{"compound": "SrC₈", "space_group": "Fddd", "method": "r2SCAN", "Sr 4d partial density of states at the Fermi level per eV per Sr atom": 0.31, "C 2p partial density of states at the Fermi level per eV per C atom": 0.15}
{"compound": "MgGaN", "space_group": "P4/nmm", "method": "r2SCAN", "mean phonon frequency ⟨ω⟩ for Mg atoms [cm-1]": 286, "mean phonon frequency ⟨ω⟩ for Ga atoms [cm-1]": 166, "mean phonon frequency ⟨ω⟩ for N atoms [cm-1]": 472}
{"compound": "BiTeF", "space_group": "R3m", "method": "r2SCAN+rVV10", "cell volume per atom [Å³/atom]": 27}
{"compound": "Ca₂BiSb₂", "space_group": "P4/mbm", "method": "r2SCAN+rVV10", "unscreened free-carrier plasma energy ħω_p [eV]": 3.12, "smallest principal value of unscreened ħω_p [eV]": 2.57, "lowest plasmon frequency [eV]": 1.48, "transparency window width above the plasmon energy [eV]": 0.00, "LSPR quality factor −ε′/ε″ (λ = 633 nm)": 0.22, "fraction of incident sunlight absorbed by an opaque specimen [%]": 44}
{"compound": "Ta4FeAl", "space_group": "P4/mcc", "method": "r2SCAN", "remark": "metallic, and in good metals electrons carry most of the heat", "K/μ": 1.83, "P-wave velocity VP [km s⁻¹]": 4.98, "sound velocity vT (shear mode) [km s⁻¹]": 2.80, "mean sound speed [km s⁻¹]": 3.12, "Debye temperature [K]": 364, "minimum lattice thermal conductivity κ_min [W/mK]": 0.91}
{"compound": "LiRhSe₂", "space_group": "P3̄m1", "system": "external pressure of 4 GPa", "method": "PBEsol+DMFT", "largest long-lived d-shell local moment in the paramagnetic state [μ_B]": 0.036, "highest instantaneous on-site magnetic moment of the d electrons [μ_B]": 1.164}
{"compound": "CuInSiO₄", "space_group": "Imma", "method": "PBEsol", "calculated minimum direct energy gap [eV]": 0.271}
{"compound": "praseodymium oxytelluride", "space_group": "I4/mmm", "method": "r2SCAN", "mean longitudinal optical phonon energy [meV]": 34}
{"compound": "La₂MnIrN₄", "space_group": "C2/m", "method": "r2SCAN", "magnetic moment per atom [μB/atom]": 0.0}
{"compound": "AgZnPS₄", "space_group": "I4̄", "method": "r2SCAN", "average self-force constant of Ag [N/m]": 50, "average self-force constant of Zn [N/m]": 102, "average self-force constant of P [N/m]": 351, "average self-force constant of S [N/m]": 161}
{"compound": "FeNi₆Rh", "space_group": "P6̄m2", "method": "r2SCAN", "Fe 3d partial density of states at the Fermi level per eV per Fe atom": 0.24, "Ni 3d partial density of states at the Fermi level per eV per Ni atom": 0.95, "Rh 4d partial density of states at the Fermi level per eV per Rh atom": 0.83}
{"compound": "BiThO₃", "space_group": "C2/m", "method": "r2SCAN", "mass density [g/cm3]": 9.60, "cohesive energy (E_coh) [eV/atom]": 6.09, "N(EF) [per eV per atom]": 0.184}
{"compound": "tetragonal PtS(100) on rhombohedral Sb₂TeSe₂(0001)", "method": "r2SCAN+rVV10", "interfacial work of separation [J/m²]": 1.01, "d_min (film–substrate) [Å]": 2.66}
{"compound": "ZnPdO₃", "space_group": "R3̄", "system": "600 K", "method": "r2SCAN", "cubic-to-harmonic force ratio in percent at classical thermal displacements": 19, "four-phonon share of heat-carrying phonon scattering in per cent": 20, "percent of lattice heat conduction due to interband phonon tunneling": 7}
{"compound": "HgCdS₂", "space_group": "Pna2₁", "system": "F on the S site, on the 4a site, fractional coordinates 0.08, 0.62, 0.63", "method": "r2SCAN+rVV10 with HSE06 band edges", "remark": "further charges may be stable", "E(+/−) - E_VBM [eV]": 1.27, "E_CBM - E(+/−) [eV]": 0.05}
{"compound": "orthorhombic Pt₃Si", "system": "Ag at infinite dilution", "method": "r2SCAN", "remark": "it replaces Si", "enthalpy of dissolution per solute atom at saturation [eV]": 0.58, "ΔV on adding the solute [Å³ per solute atom]": 4.6}
{"compound": "ZnCdHg2SeTe3", "space_group": "Pmm2", "method": "HSE06", "calculated band gap [eV]": 0.6}
{"compound": "tetraindium triselenide", "space_group": "Pnnm", "method": "r2SCAN+rVV10", "heat of formation [eV/atom]": -0.6}
{"compound": "antiperovskite Ce₃InC", "method": "r2SCAN", "electron occupation of the 5p subshell per indium atom": 2.2, "barycentre of the filled part of the In 5p band referenced to the Fermi energy [eV]": -1.08, "electron occupation of the 2p subshell per carbon atom": 3.0, "barycentre of the filled part of the C 2p band referenced to the Fermi energy [eV]": -2.07}
{"compound": "InGa₃N₄", "space_group": "R3m", "method": "GFN1-xTB (tight binding)", "lowest ω_opt(Γ) (< 0 if imaginary) [cm-1]": 59.17}
{"compound": "Sc₆Sb₂AsSe₃", "space_group": "C2/m", "method": "r2SCAN", "reflectance at 450 nm [%]": 34, "reflectance at 550 nm [%]": 33, "reflectance at 633 nm [%]": 33, "reflectance at 650 nm [%]": 33}
{"compound": "TiPdGe", "space_group": "F-43m", "system": "-0.75% biaxial strain in the (110) plane", "method": "r2SCAN", "remark": "without LO-TO splitting", "highest Γ-point phonon frequency [cm-1]": 253}
{"compound": "GaP on Si(001) with Sn incorporated on Si sites at the interface", "system": "impurity sheet density 1.69×10¹⁴ cm⁻²", "method": "HSE06", "substitutional impurity energy in the bulk of the silicon, referenced to the principal interfacial site [eV]": 0.08, "substitutional impurity energy in the third atomic plane of silicon, referenced to the principal interface site [eV]": 0.06, "ΔE vs. main interface site (Si site, atomic layer 1 of Si) [eV]": 0.00}
{"compound": "CsPbCuF₆", "space_group": "C2/m", "method": "r2SCAN+U", "cell volume per atom [Å³/atom]": 18}